Compound	Symmetry	Functional	μh (AMSET, 300 K) [cm²/(V s)]	AMSET power factor S²σ at optimal hole doping at 300 K [μW/(cm K²)]	Seebeck coefficient calculated with AMSET at 300 K and a hole concentration of 10¹⁹ cm⁻³ [μV K⁻¹]	Peak p-type ZT at 300 K with an assumed lattice thermal conductivity	Hole drift mobility along the second-best axis at T = 300 K from AMSET [cm²/(V s)]	Hole POP scattering rate at 300 K (undoped crystal) [per ps]
tetragonal AgAlHg2Te4	I-42m, no. 121	AMSET without the carriers' screening of phonons (r2SCAN's bands fitted to HSE06's, with spin-orbit coupling)	36	7.0	288	0.18	34	85.0